Simulation summary

formula	space group	theory	result
orthorhombic PtZrSi2	Pmn2_1, no. 31	PBE	unit-cell volume (Z = 2) 127.4 Å³
orthorhombic Mg6SiSn2	Immm, no. 71	PBEsol+D3	unit-cell volume (18 atoms) 427.6 Å³
monoclinic arsenic monosulfide (AsS)	C2/c, no. 15	rev-vdW-DF2	unit-cell volume 794.8 Å³; number of formula units Z 16; volume per atom 24.84 Å³
monoclinic Sc3Se2S2	C2/m, no. 12	MACE-MPA-0 (machine-learned potential)	unit-cell volume (14 atoms) 314.1 Å³
γ-silver tungsten oxide	-	r2SCANh	unit-cell volume 815.4 Å³; number of formula units Z 8
cubic sodium orthoantimonate (Na3SbO4)	P-43n, no. 218	PBEsol	unit-cell volume (Z = 2) 242.2 Å³; volume per atom 15.14 Å³
GeO2	Fddd	PET-OMAD-S (machine-learned potential)	unit-cell volume 251.7 Å³; number of formula units Z 8; volume per atom 10.49 Å³
monoclinic SnTiS2Se2	P2/m, no. 10	PBE+D3(BJ)	unit-cell volume 131.7 Å³; number of atoms in the cell 6
monoclinic DyTbNBrCl2	C2/m, no. 12	r2SCAN+rVV10	unit-cell volume (Z = 4) 546.7 Å³
rhombohedral Ga5P2As2Sb	R3m, no. 160	r2SCAN	unit-cell volume (hexagonal axes) 686.6 Å³; number of formula units Z 3; volume per atom 22.89 Å³
trigonal MgCa2O3	P-3m1, no. 164	rigid-ion Morse (force field)	unit-cell volume 73.42 Å³; number of atoms in the cell 6; volume per atom 12.24 Å³
monoclinic Mo2W2Ta	Cm, no. 8	PBEsol	unit-cell volume 158.9 Å³; number of atoms in the cell 10